{"formula": "Rb2MgSiSe4", "sg": "I-42m", "case": "on the lattice of Rb2MgSiS4", "xc": "r²SCAN", "lowest q = 0 optical phonon frequency ν_opt (minus sign if imaginary) [1/cm]": 72.02}
{"formula": "Al2Cl2SSe", "sg": "Pm", "xc": "PET-OMAD-S+D3(BJ) (machine-learned potential)", "lowest q = 0 optical phonon frequency ν_opt (minus sign if imaginary) [1/cm]": 55.16}